Calculated properties

| Compound | Symmetry | Functional | Remark | Result |
|---|---|---|---|---|
| Ca3SiN | No. 221 | DFT (r2SCAN) | - | unit cell volume (Z = 1) 109.6 Å³ |
| FrNH2 | P21/m | DFT (r2SCAN) | - | cell volume V (8 atoms) 153.5 Å³ |
| Ag4SO4 | I-42m | DFT (r2SCAN) | - | unit-cell volume 277.7 Å³; number of formula units Z 2 |
| iron(II) chloride (FeCl2) | No. 136 | DFT-PBE | not the ground state | cell volume 125.9 Å³; number of atoms in the cell 6; volume per atom 20.98 Å³ |
| RbBaSb | No. 216 | r2SCAN+rVV10 | - | unit-cell volume 580.8 Å³; number of atoms in the cell 12 |
| HfZrO4 | P4/mmm | DFT (r2SCAN) | - | cell volume 64.89 Å³; number of atoms in the cell 6; volume per atom 10.82 Å³ |
| Ti3VO8 | No. 115 | DFT-PBE | - | unit-cell volume 138.2 Å³; number of formula units Z 1 |
| Al2PAs | P3m1 | PET-MAD-S 1.6 (machine-learned potential) | - | cell volume 86.94 Å³; number of formula units Z 1 |
| La6Y5Sc | No. 71 | DFT (r2SCAN) | - | unit-cell volume 827.8 Å³; number of atoms in the cell 24; volume per atom 34.49 Å³ |
| SrAs2 | No. 74 | r2SCAN+rVV10 | - | cell volume (Z = 4) 314.5 Å³ |
| Mo3WSSe7 | Pm | GFN1-xTB (tight binding) | doubtful: it relaxed to a cell whose proportions differ from the given one's by over 8% | unit cell volume 233.1 Å³; number of formula units Z 1 |
| Ti3NbSb2 | P-4m2 | DFT-PBEsol | - | unit cell volume (6 atoms) 111.0 Å³ |
| Nb3Zn2 | No. 139 | DFT (r2SCAN) | - | cell volume V 167.6 Å³; number of atoms in the cell 10 |
| V2Co | I4/mcm | HSE12+SOC | - | cell volume V (12 atoms) 145.2 Å³; volume per atom 12.10 Å³ |
| Ta2MoO8 | No. 65 | PET-OMAD-S (machine-learned potential) | - | conventional cell volume 302.3 Å³; number of formula units Z 2 |
| La2Zn | No. 123 | DFT (r2SCAN) | - | unit cell volume 182.8 Å³; number of atoms in the cell 6 |
| SrRu2Ge2 | I4/mmm | HISS | - | cell volume V 190.4 Å³; number of formula units Z 2 |
| Gd2Au2Sn | No. 136 | DFT (r2SCAN) | - | conventional cell volume (20 atoms) 479.2 Å³; volume per atom 23.96 Å³ |
| Li2TlPBr6 | No. 148 | DFT-PBEsol | - | unit cell volume (hexagonal axes, Z = 3) 863.6 Å³ |
| LiNbO2 | P63/mmc | DFT-PBEsol | - | unit-cell volume 75.22 Å³; number of formula units Z 2 |
| FeNi3 | I4/mmm | MACE-MPA-0 (machine-learned potential) | - | unit cell volume (Z = 2) 89.40 Å³ |
| Ti6Mo7 | R-3m | DFT-PBEsol | - | unit cell volume (hexagonal axes) 638.2 Å³; number of formula units Z 3 |
| Ir2MgGa | No. 225 | rSCAN | - | volume of the unit cell 225.0 Å³; number of formula units Z 4 |
| Bi2RuTiO6 | C2/m | DFT (r2SCAN) | - | unit-cell volume 254.4 Å³; number of formula units Z 2 |